Computed values

1. AlTaO4 (P-4m2, #115): MACE-MPA-0 (machine-learned potential) volume of the unit cell (6 atoms) 61.09 Å³
2. Ba2CdWO6 (I4/m, #87): SevenNet-l3i5 (machine-learned potential) unit cell volume (Z = 2) 306.5 Å³
3. Mo3N2 (R-3c, #167): r²SCAN+D3(BJ) cell volume (hexagonal axes) 336.3 Å³, number of formula units Z 6
4. W2Fe5AlB2 (P4/mbm, #127): r2SCAN meta-GGA conventional cell volume (20 atoms) 208.6 Å³
5. MoCo3Si4 (R3, #146): DFT (PBEsol) cell volume V (hexagonal axes) 280.8 Å³, number of formula units Z 3
6. PdTeS (P212121, #19): DFT (PBEsol) cell volume V (12 atoms) 262.2 Å³
7. rock-salt PbSe (Fm-3m): DFT (PBEsol) volume of the unit cell 227.4 Å³, number of formula units Z 4, volume per atom 28.42 Å³
8. Mn3Ir7Si6 (R-3m, #166): r2SCAN meta-GGA conventional cell volume (hexagonal axes, 48 atoms) 718.1 Å³
9. In5PAs4 (I-4m2, #119): GFN1-xTB (tight binding) unit cell volume 555.4 Å³, number of formula units Z 2
10. TlUO3 (Pm-3m, #221): r2SCAN meta-GGA cell volume 81.15 Å³, number of formula units Z 1
11. Ba2Ag6S5 (P-1, #2): r²SCAN+rVV10 unit cell volume 1183 Å³, number of formula units Z 4
12. Bi8MnIr7O32 (P1, #1): r²SCANh volume of the conventional unit cell 597.6 Å³, number of formula units Z 1, volume per atom 12.45 Å³
13. face-centered cubic Cu: r2SCAN meta-GGA conventional cell volume (4 atoms) 46.28 Å³
14. W3MoTe8 (Pm): PBE+D3(BJ) volume of the unit cell 296.1 Å³, number of formula units Z 1
15. perovskite NaMnF3: r²SCAN+U volume of the conventional unit cell (20 atoms) 252.6 Å³
16. Ca2HfS4 (I4/mmm, #139): HSE06 hybrid DFT unit cell volume (14 atoms) 340.5 Å³